{"compound": "tetragonal AuAgTa", "space_group": "P4/nmm", "system": "(100) slab, outermost layer AuAgTa, subsurface AuAgTa", "method": "r²SCAN", "change in distance of the outermost Ta atoms from the slab midplane on relaxation [Å]": -0.26, "change in distance of the outermost Ag atoms from the slab midplane on relaxation [Å]": -0.07, "change in distance of the outermost Au atoms from the slab midplane on relaxation [Å]": 0.06}
{"compound": "orthorhombic BiAsS3", "space_group": "Pnma", "system": "(101) slab, outermost layer S, subsurface AsS and S", "method": "r²SCAN+rVV10", "change in distance of the outermost S atoms from the slab midplane on relaxation [Å]": 0.24}
{"compound": "cubic AlCu7", "space_group": "Fm-3m", "system": "(110) slab, outermost layer half a plane of Cu, subsurface Cu3Al", "method": "r²SCAN", "change in distance of the outermost Cu atoms from the slab midplane on relaxation [Å]": -0.21}
{"compound": "monoclinic WNb9O25", "space_group": "C2", "system": "(100) slab, outermost layer O, subsurface Nb, O (out of NbO), half a plane of O, Nb (out of NbO), O, O and O", "method": "r²SCAN+U", "change in distance of the outermost O atoms from the slab midplane on relaxation [Å]": 0.22}
{"compound": "orthorhombic Rb2S5", "space_group": "P212121", "system": "(001) slab, outermost layer S, subsurface RbS", "method": "r²SCAN+rVV10", "change in distance of the outermost S atoms from the slab midplane on relaxation [Å]": -0.02}
{"compound": "orthorhombic Ir2YB2", "space_group": "Fddd", "system": "(111) slab, outermost layer Y, subsurface B", "method": "r²SCAN", "change in distance of the outermost Y atoms from the slab midplane on relaxation [Å]": -0.26}
{"compound": "tetragonal InNi2La2", "space_group": "P4/mbm", "system": "(100) slab, outermost layer La, subsurface Ni", "method": "r²SCAN", "change in distance of the outermost La atoms from the slab midplane on relaxation [Å]": 0.02}
{"compound": "triclinic Ho2ZnS2O14Te2", "space_group": "P-1", "system": "(001) slab, outermost layer Ho, subsurface O", "method": "r²SCAN", "change in distance of the outermost Ho atoms from the slab midplane on relaxation [Å]": -0.54}
{"compound": "monoclinic Pb3O3H2I2", "space_group": "C2/m", "system": "(100) slab, outermost layer I, subsurface Pb", "method": "r²SCAN", "change in distance of the outermost I atoms from the slab midplane on relaxation [Å]": -0.30}
{"compound": "hexagonal Ga3Ti5", "space_group": "P63/mcm", "system": "(10-10) slab, outermost layer Ga, subsurface Ti", "method": "r²SCAN", "change in distance of the outermost Ga atoms from the slab midplane on relaxation [Å]": 0.04}
{"compound": "rhombohedral TmTlTe2", "space_group": "R-3m", "system": "(01-12) slab, outermost layer Te, subsurface TlTm", "method": "r²SCAN+rVV10", "change in distance of the outermost Te atoms from the slab midplane on relaxation [Å]": 0.01}
{"compound": "monoclinic Ru2Y2Si2C", "space_group": "C2/m", "system": "(100) slab, outermost layer half a plane of C, subsurface Y", "method": "r²SCAN", "change in distance of the outermost C atoms from the slab midplane on relaxation [Å]": -0.34}
{"compound": "YCoGe", "space_group": "Pnma", "system": "(100) surface, ending in Y over Co", "method": "r²SCAN", "change in distance of the outermost Y atoms from the slab midplane on relaxation [Å]": -0.19}
{"compound": "SrB2O4", "space_group": "Pbcn", "system": "(102) surface, ending in half a plane of O over half a plane of B2O2, half a plane of SrO2, half a plane of B2O2, half a plane of O and Sr", "method": "r²SCAN", "change in distance of the outermost O atoms from the slab midplane on relaxation [Å]": -0.23}
{"compound": "monoclinic Na2PdN4O12", "space_group": "P21/c", "system": "(001) slab, outermost layer half a plane of O, subsurface O, N, O, half a plane of O and Na", "method": "r²SCAN", "change in distance of the outermost O atoms from the slab midplane on relaxation [Å]": -0.19}
{"compound": "KCdZn2(BO3)2F", "space_group": "P-31c", "system": "(10-10) surface, ending in Zn2F (out of Zn2B2O2F) over 2 O, B2O2 (out of Zn2B2O2F) and 2 O", "method": "r²SCAN", "change in distance of the outermost Zn atoms from the slab midplane on relaxation [Å]": -0.43, "change in distance of the outermost F atoms from the slab midplane on relaxation [Å]": -0.37}
{"compound": "K2AgBi", "space_group": "Cmcm", "system": "(100) surface, ending in K over AgBi", "method": "r²SCAN+rVV10", "change in distance of the outermost K atoms from the slab midplane on relaxation [Å]": -0.08}
{"compound": "tetragonal SrS3", "space_group": "P-421m", "system": "(100) slab, outermost layer S, subsurface SrS", "method": "r²SCAN", "change in distance of the outermost S atoms from the slab midplane on relaxation [Å]": 0.04}
{"compound": "Hf2Pd2InSb", "space_group": "I-42d", "system": "(001) surface, ending in half a plane of Pd over Hf2InSb", "method": "r²SCAN", "change in distance of the outermost Pd atoms from the slab midplane on relaxation [Å]": -0.27}
{"compound": "monoclinic AlCs3Ge2O7", "space_group": "C2/c", "system": "(010) slab, outermost layer 2 Cs, subsurface O", "method": "r²SCAN", "change in distance of the outermost Cs atoms from the slab midplane on relaxation [Å]": -0.15}
{"compound": "InGaO2", "space_group": "R-3m", "system": "(0001) surface, ending in half a plane of In over O", "method": "r²SCAN", "change in distance of the outermost In atoms from the slab midplane on relaxation [Å]": -0.45}
{"compound": "monoclinic C10H10Cl4MnN2", "space_group": "C2/c", "system": "(22-1) slab, outermost layer H (out of HCl), subsurface half a plane of H, Cl (out of HCl) and CH", "method": "r²SCAN+rVV10", "change in distance of the outermost H atoms from the slab midplane on relaxation [Å]": 0.15}
{"compound": "chalcopyrite ZnGeAs2", "system": "(110) slab, outermost layer ZnGeAs2, subsurface ZnGeAs2", "method": "r²SCAN", "change in distance of the outermost Zn atoms from the slab midplane on relaxation [Å]": -0.44, "change in distance of the outermost Ge atoms from the slab midplane on relaxation [Å]": -0.45}
{"compound": "rhombohedral SiB6", "space_group": "R-3m", "system": "(10-14) slab, outermost layer B, subsurface 2 B", "method": "r²SCAN", "change in distance of the outermost B atoms from the slab midplane on relaxation [Å]": -1.19}